Simulation summary

compound  symmetry  case  theory  magnetization M [μ_B/atom]
Ti2NbPd  P4/mmm  -  r2SCAN meta-GGA  0.00
BaTaIrO6  P312  -  DFT-LDA  0.21
alpha2-trititanium aluminide  -  -  r2SCAN meta-GGA  0.00
FrAm2F8  C2/m  -  r2SCAN meta-GGA  1.00
AlZrTaO6  P42nm  -  r2SCAN meta-GGA  0.00
CrIr2Ni9  P4/mmm  on the lattice of CrFe2Ni9  DFT-LDA  0.18
Zr2TiVS8  P-3m1  -  r2SCANh  0.08
Bi3OSe3  P63/m  -  r2SCAN+rVV10  0.00
Fe2Pt4Cu3  C2/m  -  r2SCAN meta-GGA  0.86
V6PtGa  Pm-3  -  r2SCAN meta-GGA  0.00
Tl2YPaSe4  P2/m  -  r2SCAN+rVV10  0.00
CaPd5C3  P4/mmm  -  r2SCAN meta-GGA  0.00